Simulation summary

crystal; space group; functional; result
Ba4La3SrTe8; R-3m, #166; r²SCAN+rVV10; "n(Ba 5p) per atom summed over filled states 6.0; DOS-weighted average of E − E_F over occupied Ba 5p states -14.65 eV; n(La 5d) per atom summed over filled states 2.1; n(La 4f) per atom summed over filled states 0.2; DOS-weighted average of E − E_F over occupied La 4f states -2.60 eV; n(Te 5s) per atom summed over filled states 1.7"
Sr4Cu15AgAs8; Cm; r2SCAN; "lattice parameter a 15.24 Å; b-axis lattice constant 7.908 Å; c-axis length 10.83 Å"